First-principles data

AlTaSe4 [P2/c] / r2SCAN / cell volume (12 atoms): 273.0 Å³
BaAu2SnS4 [I222, orthorhombic] / r²SCAN+rVV10 / conventional cell volume (16 atoms): 415.2 Å³ / volume per atom: 25.95 Å³
NiAl5 [I4/mcm, tetragonal] / r2SCAN / unit-cell volume: 371.5 Å³ / number of formula units Z: 4
LaPaV2O8 [I-4, tetragonal] / r2SCAN / unit cell volume (24 atoms): 308.2 Å³ / volume per atom: 12.84 Å³
FrICl2 [R-3m, rhombohedral] / PET-MAD-S 1.6+D3(BJ) (machine-learned potential) / cell volume V (hexagonal axes, Z = 3): 413.1 Å³
LiPbCl3 [Cmc21, orthorhombic] / HSE06+D3 / volume of the conventional unit cell: 522.6 Å³ / number of atoms in the cell: 20
Mn3RhN [Pm-3m] / PBE (remark: doubtful: a missing or small moment may come from starting with too little spin, or none) / volume of the conventional unit cell: 52.73 Å³ / number of atoms in the cell: 5 / volume per atom: 10.55 Å³
TaRh6Tl5 [Cmmm, orthorhombic] / r2SCAN / cell volume (24 atoms): 419.5 Å³
GeTiO4 [P312, trigonal] / SevenNet-0 (machine-learned potential) / conventional cell volume: 265.5 Å³ / number of atoms in the cell: 12
MnFe6In3GaTiO18 [P312, trigonal] / r²SCAN+U / volume of the unit cell: 339.9 Å³ / number of formula units Z: 1
Al3P2As [Imm2, orthorhombic] / PBEsol / cell volume V: 255.6 Å³ / number of atoms in the cell: 12 / volume per atom: 21.30 Å³
B2 RuGa [Pm-3m, cubic] / HSE06 / unit cell volume: 26.86 Å³ / number of formula units Z: 1